{"formula": "BaAgInTe3", "sg": "P2_1/m, monoclinic", "xc": "hybrid DFT (HSE06)", "theoretical minimum direct band gap [eV]": 1.02, "theoretical band gap with SOC [eV]": 0.86, "theoretical minimum direct band gap with spin-orbit coupling [eV]": 0.86}
{"formula": "Ag2SnTeS2", "sg": "Imm2", "xc": "hybrid DFT (HSE06)", "theoretical minimum direct band gap [eV]": 0.94}
{"formula": "Sr2MgBr6", "sg": "P21/c", "xc": "hybrid DFT (HSE06)", "theoretical minimum direct band gap [eV]": 5.61, "theoretical band gap with SOC [eV]": 5.46, "theoretical minimum direct band gap with spin-orbit coupling [eV]": 5.46}
{"formula": "MgSbS2I", "sg": "C2/m, monoclinic", "xc": "hybrid DFT (HSE06)", "theoretical minimum direct band gap [eV]": 2.04, "theoretical band gap with SOC [eV]": 1.85, "theoretical minimum direct band gap with spin-orbit coupling [eV]": 1.87}
{"formula": "NaNiF4", "sg": "P2_1/c, monoclinic", "xc": "hybrid DFT (HSE06)", "theoretical minimum direct band gap [eV]": 3.26}
{"formula": "Rb2SnI2Cl2", "sg": "I4/mmm, tetragonal", "xc": "hybrid DFT (HSE06)", "theoretical minimum direct band gap [eV]": 1.90, "theoretical band gap with SOC [eV]": 1.72, "theoretical minimum direct band gap with spin-orbit coupling [eV]": 1.72}
{"formula": "ZnCoFe4O8", "sg": "F-43m, cubic", "xc": "hybrid DFT (HSE06)", "theoretical minimum direct band gap [eV]": 2.63}
{"formula": "NaHSe2", "sg": "P1, triclinic", "xc": "hybrid DFT (HSE06)", "theoretical minimum direct band gap [eV]": 2.12, "theoretical band gap with SOC [eV]": 2.11}
{"formula": "SiS2", "sg": "I2_12_12_1, orthorhombic", "xc": "hybrid DFT (HSE06)", "theoretical minimum direct band gap [eV]": 3.80, "theoretical band gap with SOC [eV]": 3.51}
{"formula": "Rb2MnFe(CN)6", "sg": "R-3m, rhombohedral", "xc": "DFT (r2SCAN)", "theoretical minimum direct band gap [eV]": 2.97}
{"formula": "RbTlHg2Cl6", "sg": "C2/c", "xc": "r²SCAN+rVV10", "theoretical minimum direct band gap [eV]": 3.02, "theoretical band gap with SOC [eV]": 2.75}
{"formula": "C11H18O3", "sg": "P2_1, monoclinic", "xc": "hybrid DFT (HSE06)", "theoretical minimum direct band gap [eV]": 5.77, "theoretical band gap with SOC [eV]": 5.73}
{"formula": "BaNiSc2S4", "sg": "Cmcm", "xc": "hybrid DFT (HSE06)", "theoretical minimum direct band gap [eV]": 0.77, "theoretical band gap with SOC [eV]": 0.66, "theoretical minimum direct band gap with spin-orbit coupling [eV]": 0.75}
{"formula": "Na2NiPuO6", "sg": "P21/c", "xc": "r²SCAN+U", "theoretical minimum direct band gap [eV]": 0.46, "theoretical band gap with SOC [eV]": 0.34}
{"formula": "BaSbO2Cl", "sg": "Cmcm, orthorhombic", "xc": "hybrid DFT (HSE06)", "theoretical minimum direct band gap [eV]": 3.99, "theoretical band gap with SOC [eV]": 3.96, "theoretical minimum direct band gap with spin-orbit coupling [eV]": 3.97}
{"formula": "CrVO4", "sg": "Imma, orthorhombic", "xc": "hybrid DFT (HSE06)", "theoretical minimum direct band gap [eV]": 2.45}